| formula | method | remark | EWF [eV] |
|---|---|---|---|
| crystalline PdRu/a-HfO₂ | r²SCAN | a learned potential made the glass; this method failed its lab check | 4.758 |
| GaHf on amorphous HfO2 | r²SCAN | a learned potential made the glass; this method failed a lab check: effective work function on HfO₂ | 3.682 |
| AuMn on amorphous HfO2 | r²SCAN | a learned potential made the glass; this method failed a lab check: effective work function on HfO₂ | 4.52 |
| Zr₃Co/a-HfO₂ | r²SCAN | a learned potential made the glass; this method failed a lab check: effective work function on HfO₂ | 3.508 |